When HfTi3Ga4 (No. 51) is calculated with DFT (r2SCAN), the total magnetic moment is 0.00 μB/formula unit.
When L12 FePd3 is calculated with TASK, the magnetic moment is 4.47 μB per formula unit.
When RhTaO4 (Cmmm) is calculated with DFT (r2SCAN), the magnetic moment per formula unit is 0.00 μB.
When Co2SiO4 (cobalt(II) orthosilicate) (No. 14) is calculated with DFT (r2SCAN), the total magnetic moment per formula unit is 0.00 μB.
When brannerite-type cadmium metavanadate is calculated with r2SCANh, the total magnetic moment per formula unit is 0.00 μB.
We ran DFT (r2SCAN) on WO3 (P-3c1) and found that its net moment per formula unit is 0.00 μB.
When half-Heusler ErPtSb is calculated with hybrid DFT (HSE06) (remark: other calculations of this phase find no net moment), the net magnetic moment is 3.0 μB per formula unit.
When MnNb4Te4 (No. 83) is calculated with DFT (r2SCAN), the magnetic moment is 0.00 μB/formula unit.